{"formula": "F11Zr3", "sg": "C2", "xc": "r²SCAN", "magnetic moment per formula unit [μB]": 1.00}
{"formula": "CoGaMo4S3Se5", "sg": "Cm", "xc": "GGA-PBEsol", "remark": "another spin order may be lower", "magnetic moment [μB per formula unit]": 1.93}
{"formula": "layered perovskite F4MgRb2", "xc": "r²SCAN", "total magnetic moment per formula unit [μB]": 0.00}
{"formula": "BBe2C", "sg": "R3m", "xc": "r²SCAN", "magnetic moment [μB/formula unit]": 0.00}
{"formula": "CsF7Lu2", "sg": "Cmmm", "xc": "r²SCAN", "magnetic moment [μB/formula unit]": 0.00}
{"formula": "Mn2S4V", "sg": "C2/m", "xc": "HSE", "total spin moment [μB per formula unit]": 8.99}
{"formula": "Na2UPu2Se6", "sg": "C2/m", "xc": "r2SCAN+rVV10", "magnetic moment [μB per formula unit]": 12.00}
{"formula": "wurtzite-stannite CZGS", "sg": "Pmn2_1", "xc": "r²SCAN", "total magnetic moment per formula unit [μB]": 0.00}
{"formula": "SeY8", "sg": "P-62m", "xc": "r²SCAN", "total magnetic moment [μB per formula unit]": 0.15}
{"formula": "Ba4Cl2Se3", "sg": "R-3m", "xc": "r²SCAN", "net moment per formula unit [μB]": 0.00}
{"formula": "AuIr2PdRhZr", "sg": "C2/m", "xc": "r²SCAN", "net moment per formula unit [μB]": 0.00}
{"formula": "Co8Sc4Ti3Zr", "sg": "Pm-3m", "xc": "GGA-PBEsol", "remark": "doubtful; another spin order may be lower", "total spin moment per formula unit [μB]": 2.10}
{"formula": "C4NbTi3", "sg": "Pm-3m", "xc": "r²SCAN", "net moment [μB/formula unit]": 0.00}
{"formula": "AlF5OW", "sg": "I4/m", "xc": "r2SCAN+U", "remark": "the magnetic order is undecided", "magnetic moment per formula unit [μB]": 2.0}
{"formula": "AlCoNi", "sg": "I4mm", "xc": "GGA-PBEsol", "remark": "another spin order may be lower", "total magnetic moment [μB per formula unit]": 0.72}
{"formula": "NiBi2SnO6", "sg": "Cm", "xc": "GGA-PBEsol", "remark": "not the ground state", "net moment per formula unit [μB]": 1.93}